Calculated properties

Be12Sb4O21 [Imm2, orthorhombic] by r2SCAN → mass density 4.54 g/cm3, formation energy with respect to competing phases 12 meV per atom, cohesive energy 5.53 eV per atom
cotunnite (PbCl2) [Pnma, orthorhombic], structure relaxed with r2SCAN+rVV10 by r²SCAN+rVV10 with independent particles and HSE06's gap, where absorption reaches 1 per μm (remark: by direct transitions alone, 0.16 eV above the indirect gap) → calculated optical gap 4.97 eV [experimental value: band gap 4.86 eV (orthorhombic, 5 K, from n=1 and n=2 excitons, assumed hydrogenic, exciton series)]
3R-YCuO2 by r2SCAN → maximum phonon frequency 732 cm⁻¹, highest LO phonon frequency at Γ 725 cm⁻¹, average phonon frequency 302 cm⁻¹, Debye temperature θ_D from the average phonon frequency 580 K, maximum phonon gap width Δω_max 125 cm⁻¹, phonon zero-point energy E_ZP 56.2 meV per atom
clinoenstatite (MgSiO3), N_{O} center, lattice site 4e (0.39, 0.22, 0.51), growth environment where the defect forms most readily by r²SCAN with HSE06 band edges → formation energy (charge +1, Fermi level at VBM) 1.36 eV, formation energy (charge 0, Fermi level at VBM) 2.21 eV, formation energy (charge -1, Fermi level at VBM) 5.06 eV
V2NH [R-3m, rhombohedral], gap: HSE06, wavelength: 365, period: 100, width: 30, height: 150 by PBEsol, with independent particles → film RI at 365 nm 2.27, extinction coefficient k of the film at 365 nm 3.83
CoSc2IrO8 [Cmmm, orthorhombic], temperature: 600 K by r²SCAN+U → frequency at 50% cumulative lattice thermal conductivity 81 cm⁻¹, frequency at 90% cumulative lattice thermal conductivity 270 cm⁻¹
BaCu2S2 [Pnma], (001) surface, ending in CuS over Cu, from the bulk band edges by r2SCAN → surface electron affinity (EA) 2.9 eV
AsSI [P3m1, trigonal], in the SbSI lattice by GW (G0W0@r²SCAN) → calculated lowest direct bandgap 2.191 eV